Crystal	Symmetry	Functional	Result
Pd₃Au₂Sn₂	C2/m	r2SCAN meta-GGA	5p orbital population per Sn atom (occupied states) 2.6; barycentre of the filled part of the Sn 5p band referenced to the Fermi energy -4.10 eV
Mn₃Co₄As	I4/mmm	r2SCAN meta-GGA	3d orbital population per Mn atom (occupied states) 5.7; barycentre of the filled part of the Mn 3d band referenced to the Fermi energy -2.19 eV; 3d orbital population per Co atom (occupied states) 7.9; barycentre of the filled part of the Co 3d band referenced to the Fermi energy -1.90 eV; 4s orbital population per As atom (occupied states) 1.6; barycentre of the filled part of the As 4s band referenced to the Fermi energy -12.64 eV
Ba₂PtP₂	C2/m	r2SCAN+rVV10	5p orbital population per Ba atom (occupied states) 6.0; barycentre of the filled part of the Ba 5p band referenced to the Fermi energy -13.42 eV; 5d orbital population per Pt atom (occupied states) 9.1; barycentre of the filled part of the Pt 5d band referenced to the Fermi energy -3.44 eV; 3p orbital population per P atom (occupied states) 4.3; barycentre of the filled part of the P 3p band referenced to the Fermi energy -2.63 eV
TaFeCoNi	Pmmm	r2SCAN meta-GGA	3d orbital population per Ni atom (occupied states) 8.8; barycentre of the filled part of the Ni 3d band referenced to the Fermi energy -2.59 eV
Y8P3NS3	R-3m	r2SCAN meta-GGA	3p orbital population per S atom (occupied states) 4.7; barycentre of the filled part of the S 3p band referenced to the Fermi energy -5.15 eV
KLiS	P6₃/mmc	r2SCAN meta-GGA	3p orbital population per K atom (occupied states) 6.0; mean energy of the filled potassium 3p states measured from the valence band edge -12.95 eV; 3p orbital population per S atom (occupied states) 5.4; mean energy of the filled sulfur 3p states measured from the valence band edge -0.79 eV
YCoSi₃	I4mm	r2SCAN meta-GGA	4d orbital population per Y atom (occupied states) 2.3; barycentre of the filled part of the Y 4d band referenced to the Fermi energy -3.59 eV; 3d orbital population per Co atom (occupied states) 8.1; barycentre of the filled part of the Co 3d band referenced to the Fermi energy -2.41 eV; 3p orbital population per Si atom (occupied states) 2.8; barycentre of the filled part of the Si 3p band referenced to the Fermi energy -4.31 eV
VW₂Mo₂	C2/m	r2SCAN meta-GGA	3d orbital population per V atom (occupied states) 3.8; barycentre of the filled part of the V 3d band referenced to the Fermi energy -1.74 eV; 5d orbital population per W atom (occupied states) 4.9; barycentre of the filled part of the W 5d band referenced to the Fermi energy -2.91 eV; 4d orbital population per Mo atom (occupied states) 5.2; barycentre of the filled part of the Mo 4d band referenced to the Fermi energy -2.75 eV
CaPb₂As₂	R-3m	r2SCAN+rVV10	6s orbital population per Pb atom (occupied states) 1.8; barycentre of the filled part of the Pb 6s band referenced to the Fermi energy -8.70 eV; 6p orbital population per Pb atom (occupied states) 2.0; 4s orbital population per As atom (occupied states) 1.7; barycentre of the filled part of the As 4s band referenced to the Fermi energy -11.12 eV; 4p orbital population per As atom (occupied states) 4.1
C₁₄H₆Br₂S₄	P2₁/c	r2SCAN+rVV10	2p orbital population per C atom (occupied states) 3.0; 1s orbital population per H atom (occupied states) 0.7; mean energy of the filled hydrogen 1s states measured from the valence band edge -7.13 eV; 3p orbital population per S atom (occupied states) 3.9; mean energy of the filled sulfur 3p states measured from the valence band edge -4.46 eV; 4p orbital population per Br atom (occupied states) 5.0
V₆SnGe	Pm-3	r2SCAN meta-GGA	3d orbital population per V atom (occupied states) 4.0; barycentre of the filled part of the V 3d band referenced to the Fermi energy -1.41 eV; 5s orbital population per Sn atom (occupied states) 1.3; barycentre of the filled part of the Sn 5s band referenced to the Fermi energy -8.66 eV; 5p orbital population per Sn atom (occupied states) 3.2; barycentre of the filled part of the Sn 5p band referenced to the Fermi energy -3.46 eV
Ir₄SnSi₃	Pm	r2SCAN meta-GGA	3p orbital population per Si atom (occupied states) 2.6; barycentre of the filled part of the Si 3p band referenced to the Fermi energy -4.38 eV
ScTaCo₄	F-43m	r2SCAN meta-GGA	3d orbital population per Sc atom (occupied states) 2.0; barycentre of the filled part of the Sc 3d band referenced to the Fermi energy -2.49 eV; 5d orbital population per Ta atom (occupied states) 4.1; barycentre of the filled part of the Ta 5d band referenced to the Fermi energy -2.76 eV; 3d orbital population per Co atom (occupied states) 7.8; barycentre of the filled part of the Co 3d band referenced to the Fermi energy -2.60 eV
YRh₃Zn₂	P6/mmm	r2SCAN meta-GGA	4d orbital population per Y atom (occupied states) 2.0; barycentre of the filled part of the Y 4d band referenced to the Fermi energy -2.52 eV; 4d orbital population per Rh atom (occupied states) 8.5; barycentre of the filled part of the Rh 4d band referenced to the Fermi energy -2.19 eV; 3d orbital population per Zn atom (occupied states) 9.9; barycentre of the filled part of the Zn 3d band referenced to the Fermi energy -7.16 eV
Ba₂LaBiO₆	C2/m	r2SCAN meta-GGA	5p orbital population per Ba atom (occupied states) 5.9; mean energy of the filled barium 5p states measured from the valence band edge -10.60 eV; 5d orbital population per La atom (occupied states) 1.3; mean energy of the filled lanthanum 5d states measured from the valence band edge -1.91 eV; 4f orbital population per La atom (occupied states) 0.3; mean energy of the filled lanthanum 4f states measured from the valence band edge -0.94 eV
CdO	Pm-3n	r2SCAN meta-GGA	4d orbital population per Cd atom (occupied states) 9.9; mean energy of the filled cadmium 4d states measured from the valence band edge -6.47 eV; 2p orbital population per O atom (occupied states) 5.3; mean energy of the filled oxygen 2p states measured from the valence band edge -1.85 eV
YSc₂InO	P4/mmm	r2SCAN meta-GGA	4d orbital population per Y atom (occupied states) 2.1; barycentre of the filled part of the Y 4d band referenced to the Fermi energy -2.53 eV; 3d orbital population per Sc atom (occupied states) 1.8; barycentre of the filled part of the Sc 3d band referenced to the Fermi energy -1.98 eV; 5s orbital population per In atom (occupied states) 1.2; barycentre of the filled part of the In 5s band referenced to the Fermi energy -6.40 eV
BaSrMg2	P4/mmm	r2SCAN meta-GGA	5p orbital population per Ba atom (occupied states) 6.0; barycentre of the filled part of the Ba 5p band referenced to the Fermi energy -14.12 eV
Pd9BiSb2	P4/mmm	r2SCAN meta-GGA	4d orbital population per Pd atom (occupied states) 9.4; barycentre of the filled part of the Pd 4d band referenced to the Fermi energy -3.05 eV; 6s orbital population per Bi atom (occupied states) 1.7; barycentre of the filled part of the Bi 6s band referenced to the Fermi energy -11.50 eV; 6p orbital population per Bi atom (occupied states) 3.0; barycentre of the filled part of the Bi 6p band referenced to the Fermi energy -4.64 eV
V4FeIr5	P4/mmm	r2SCAN meta-GGA	3d orbital population per V atom (occupied states) 3.8; barycentre of the filled part of the V 3d band referenced to the Fermi energy -2.28 eV; 3d orbital population per Fe atom (occupied states) 6.5; barycentre of the filled part of the Fe 3d band referenced to the Fermi energy -3.83 eV; 5d orbital population per Ir atom (occupied states) 7.9; barycentre of the filled part of the Ir 5d band referenced to the Fermi energy -3.54 eV
Cu₂Zn₇	P-31m	r2SCAN meta-GGA	3d orbital population per Cu atom (occupied states) 9.8; barycentre of the filled part of the Cu 3d band referenced to the Fermi energy -3.57 eV; 3d orbital population per Zn atom (occupied states) 10; barycentre of the filled part of the Zn 3d band referenced to the Fermi energy -8.14 eV
Au₄ZnAl	C2/c	r2SCAN meta-GGA	5d orbital population per Au atom (occupied states) 9.7; barycentre of the filled part of the Au 5d band referenced to the Fermi energy -4.96 eV; 3d orbital population per Zn atom (occupied states) 10; barycentre of the filled part of the Zn 3d band referenced to the Fermi energy -7.71 eV; 3p orbital population per Al atom (occupied states) 2.5; barycentre of the filled part of the Al 3p band referenced to the Fermi energy -4.66 eV
Ti₁₂CuIn₃	P4/mmm	r2SCAN meta-GGA	3d orbital population per Ti atom (occupied states) 2.9; barycentre of the filled part of the Ti 3d band referenced to the Fermi energy -1.36 eV; 3d orbital population per Cu atom (occupied states) 9.6; barycentre of the filled part of the Cu 3d band referenced to the Fermi energy -3.26 eV; 5s orbital population per In atom (occupied states) 1.2; barycentre of the filled part of the In 5s band referenced to the Fermi energy -6.39 eV
CoNiSb₄	P2/m	r2SCAN meta-GGA	5p orbital population per Sb atom (occupied states) 3.3; barycentre of the filled part of the Sb 5p band referenced to the Fermi energy -3.25 eV